Computed values

crystal & space group & method & remark & net magnetic moment [μB per formula unit] \\
\hline
cubic Al1 Mn3 & Fm$\bar{3}$m & r2SCAN+SOC & not the ground state; doubtful & 9.91 \\
TaFe2Co3Sb3 & Imm2 & DFT (r2SCAN) & - & 9.0 \\
Mn2In2O7 & Fd-3m & DFT (r2SCAN) & - & 6.00 \\
trigonal Ca1 O6 Te1 V1 & P$\bar{3}$1c & r2SCAN+U & - & 0.00 \\
monoclinic Ce1 Pd2 Sn2 & P2$_{1}$/m & DFT (r2SCAN) & the magnetic order is undecided & 1.09 \\
Sc31RhAg32 & Im-3m & DFT (r2SCAN) & - & 0.00 \\
rhombohedral Ba4 Br1 F1 N2 & R$\bar{3}$m & r2SCAN+rVV10 & - & 0.00 \\
Li2FeP2Se6 & P312 & DFT-PBEsol & another spin order may be lower & 4.00 \\
trigonal Ba3 P2 S8 & P$\bar{3}$m1 & hybrid DFT (HSE06) & - & 0.00 \\
monoclinic Bi2 Co3 In2 & C2/m & DFT (LDA) & another spin order may be lower & 2.58 \\
Sc5Mg4Au & P4/mmm & DFT (r2SCAN) & - & 0.29 \\
cubic Al1 Mn1 Ru1 Ta1 & F$\bar{4}$3m & DFT (LDA) & other calculations of this phase find no net moment & 0.82 \\